Computed values

TiIr (Cmmm); r²SCAN; energy above the ground-state hull: 0.0 meV/atom; crystal binding energy relative to isolated atoms: 6.86 eV atom⁻¹; DOS at the Fermi level: 0.65 per eV per atom; unrenormalized Sommerfeld coefficient γ0: 3.04 mJ/(mol K²); density: 13.43 g/cc; formation energy with SOC: -0.951 eV atom⁻¹
IrCuGa2 (Cmme); r²SCAN; energy above the ground-state hull: 12 meV/atom; crystal binding energy relative to isolated atoms: 4.54 eV atom⁻¹; DOS at the Fermi level: 0.10 per eV per atom; unrenormalized Sommerfeld coefficient γ0: 0.96 mJ/(mol K²); density: 12.09 g/cc; formation energy with SOC: -0.353 eV atom⁻¹